Calculated properties

Compound & Space group & Case & Method & Remark & Result & measured \\
\hline
NaLi2TaSSe3 & Cm & - & DFT (PBEsol) & - & static k value 4 & - \\
HgGePAs & I2$_1$2$_1$2$_1$ & - & HSE06 hybrid DFT & doubtful: the gap is so narrow that the bands may be inverted & electron effective mass 0.02 m_0 & - \\
ordered Mg$_{0.75}$Cd$_{0.25}$S & Cmmm & - & HSEsol & - & theoretical band gap 2.5 eV & - \\
Pb3ZnS4 & P4/mmm & - & r2SCAN meta-GGA & - & hole effective mass m$_h$* harmonically averaged over directions 0.167 m_0 & - \\
BaSrPtSi & R3m & - & r2SCAN+rVV10 & - & layer exfoliation energy 39.4 meV/Å^2; layer exfoliation energy (ΔE$_{exf}$) 157 meV per atom; monolayer work function 2.83 eV; layer thickness between outermost atomic planes 3.97 Å; layer strain upon isolation from the bulk 2.4 % & - \\
La$_3$Cu$_2$Zn$_2$Si$_4$ & Immm & - & r2SCAN meta-GGA & - & D(E$_F$) 0.38 per eV per atom & - \\
Y2W4Zn3C3 & C2/c & - & r2SCAN meta-GGA & - & shortest W–C bond length 2.07 Å; shortest Y–C bond length 2.47 Å; distance between nearest zinc atoms 2.72 Å & - \\
α-oxygen & C2/m & under 3 GPa & r2SCAN meta-GGA & - & maximum site-projected spin moment 0.830 Bohr magnetons & - \\
Ba$_5$Si$_2$N$_6$ & P2$_1$2$_1$2$_1$ & substitutional P on the Si site, Wyckoff 4a, (x, y, z) = (0.19, 0.38, 0.15), μ$_i$ fixed by the compound's decomposition products & r2SCAN with HSE06 band edges & further charges may be stable & E$_f$(q = +1, E$_F$ = E$_{VBM}$) -1.30 eV; E$_f$(q = -1, E$_F$ = E$_{VBM}$) 4.02 eV & - \\
AgSe$_3$ & I4/mmm & - & r2SCAN meta-GGA & - & volume-normalised absorption cross-section of a small spherical particle in water over 400–700 nm 14 μm²/μm³; volume-normalised absorption cross-section of a small spherical particle in water over 700–1350 nm 0.74 μm²/μm³ & - \\
HfTa$_2$TiO$_8$ & P2/m & - & r2SCAN meta-GGA & - & theoretical band gap 0.0 eV & - \\
Nb$_2$W$_6$Mo$_3$ & C2/m & - & r2SCAN meta-GGA & - & shortest W–Mo bond length 2.72 Å; distance between nearest tungsten atoms 2.72 Å; distance between nearest molybdenum atoms 2.76 Å; distance between nearest niobium atoms 2.76 Å & - \\
LiEuSb & Pnma & - & r2SCAN+rVV10 & - & Eu magnetic moment 6.89 Bohr magnetons; Sb magnetic moment -0.07 Bohr magnetons & - \\
DyIrGe2 & Immm & 193Ir Mössbauer spectrum & r2SCAN meta-GGA & - & chemical isomer shift of Ir relative to iridium metal 0.19 mm/s & - \\
HfMnCo2Ir2Al2 & P-4m2 & - & r2SCAN meta-GGA & - & Hf magnetic moment -0.15 Bohr magnetons; Mn magnetic moment 3.35 Bohr magnetons; Co magnetic moment 1.22 Bohr magnetons; Ir magnetic moment 0.05 Bohr magnetons & - \\
Ti$_4$C & I4$_1$/amd & - & PET-OMat-S (machine-learned potential) & without LO-TO splitting & highest phonon wavenumber at q = 0 (without LO–TO splitting) 530 1/cm & - \\
silver (Ag) & - & +1.5% biaxial strain parallel to (110), zero out-of-plane strain & DFT (PBEsol) & - & D(E) averaged from about 0.2 eV below to about 0.2 eV above E$_F$ 0.268 states/eV per atom; avg. Fermi velocity v$_F$ 14.04 10⁵ m/s; direction-averaged ω$_p$ 9.094 eV; orientation-averaged ρλ product 8.500 10⁻¹⁶ Ω m²; total energy per atom referenced to zero strain 5.803 meV per atom; average in-plane stress (tensile positive) 3.633 GPa & unstrained Ag (Fm-3m): plasma energy = 9.1 eV (Drude model parameter) \\
SrSc$_2$HfO$_6$ & R$\bar{3}$ & - & MACE-MPA-0 (machine-learned potential) & without LO-TO splitting & highest phonon wavenumber at q = 0 (without LO–TO splitting) 593 1/cm & - \\
Y2Zn2Se & R-3m & - & r2SCAN meta-GGA & metallic, and in good metals electrons carry most of the heat & Pugh's ratio B/G 2.09; longitudinal speed of sound 4.62 km s⁻¹; transverse sound velocity 2.50 km s⁻¹; average acoustic velocity 2.79 km s⁻¹; θ$_{Debye}$ 296 K; lower limit of lattice thermal conductivity 0.68 W m⁻¹ K⁻¹ & - \\
Mg$_2$CdZnO$_4$ & I$\bar{4}$2m & substitutional Al on the Zn site, defect formation energy minimized over growth conditions & r2SCAN with HSE06 band edges & further charges may be stable & E$_f$(q = +1, E$_F$ = E$_{VBM}$) -2.44 eV; E$_f$(q = 0, E$_F$ = E$_{VBM}$) 0.47 eV & - \\
Mg$_3$Hf$_2$TiN$_6$(100) surface & C2/m & t$_{film}$ = 6.6 Å & TASK & - & conduction band minimum below the vacuum level 2.0 eV & - \\
Ca2Pd3Au4 & Fmmm & - & r2SCAN meta-GGA & - & reflectance at a wavelength of 450 nm 55 %; reflectance at a wavelength of 550 nm 61 %; reflectance at a wavelength of 633 nm 62 %; reflectance at a wavelength of 650 nm 63 % & - \\
orthorhombic lanthanum borate & - & - & r2SCAN shifted to the HSE06 gap & - & E$_{onset}$ (direct absorption, α = 1/μm) 6.79 eV; theoretical offset of the absorption onset above the band gap 0.11 eV; E$_{onset}$ (direct absorption, α = 10/μm) 7.05 eV; coefficient of direct absorption for 589 nm light 0.00 per μm; maximum theoretical PV efficiency for a 0.5-micrometer-thick absorber (direct absorption only) 0.0 % & - \\
GaAlO$_3$ & R32 & temp. 300 K & r2SCAN meta-GGA & - & cubic-to-harmonic force ratio in percent at classical thermal displacements 12; four-phonon percentage of the total scattering rate of heat-carrying phonons 3; Wigner coherence term as a percentage of total κ$_L$ 3 & - \\
film of P4$_2$/mnm TaO$_2$(100) on F$\bar{4}$3m BAs(110) & - & - & r2SCAN+rVV10 & - & closest atomic contact across the interface 1.40 Å; interface dipole potential step ΔV 0.440 eV & - \\
2H-tungsten diselenide & - & complex formed by substitutional Mo on the W site and substitutional Cl on the Se site & HSE06 hybrid DFT & shallow levels aren't counted & most positive stable net charge 1 e; most negative stable charge state 0 e & - \\
TiZrSnS$_6$ & Cm & +0.8% biaxial strain parallel to (001) & rVV10 & - & softest optical mode frequency at q = 0 (negative if unstable) -69.72 1/cm & - \\
LiSi2P3 & Imm2 & +1.5% shear strain between [001] and [100] & SevenNet-l3i5 (machine-learned potential) & - & softest optical mode frequency at q = 0 (negative if unstable) 99.51 1/cm & - \\
Ba$_2$Ca$_2$BiPO & I4mm & temp. 300 K & r2SCAN+rVV10 & - & median speed of heat-carrying phonons along the highest-κ direction 1.7 km s⁻¹; median lifetime of heat-carrying phonons along the direction of highest thermal conductivity 13 ps & - \\
PdH2Br6 & C2/c & - & r2SCAN+rVV10 & - & electron effective mass along b 0.90 m_0; effective mass of electrons at an angle of 13° to the crystallographic a axis 0.95 m_0; electron effective mass at 13° from the normal to the ab plane 3.0 m_0 & - \\
a-AlN & - & vacancy on the N site & HSE06 hybrid DFT & this method missed its lab check in oxides; a learned potential made the glass; only 3 of 6 sites gave a value & σ of the vertical level E − E$_V$ over sites, q = +1 → 0 0.23 eV; σ of the vertical level E − E$_V$ over sites, q = -1 → 0 0.08 eV & - \\
CuTiPSe5 & P-1 & F on Se's site, site 2i at 0.28 0.44 0.67, in the growth that favours it most & r2SCAN+rVV10 with HSE06 band edges & - & E$_f$(q = +1, E$_F$ = E$_{VBM}$) 0.99 eV; E$_f$(q = 0, E$_F$ = E$_{VBM}$) 1.40 eV; E$_f$(q = -1, E$_F$ = E$_{VBM}$) 2.04 eV & - \\